DFT results

1. As2 Ga3 N1 [I-4m2]: DFT-PBE volume of the unit cell (Z = 2) 230.0 Å³, volume per atom 19.17 Å³
2. Hf2TaNb2C5 (hafnium tantalum niobium carbide) [C2/m]: DFT-PBEsol unit cell volume 228.5 Å³, number of atoms in the cell 20